First-principles data

According to PET-MAD-S 1.6+D3(BJ) (machine-learned potential), a nanosheet of 2H-SnS2 [P-3m1] (5L) has a cleavage energy of 0.3 J/m².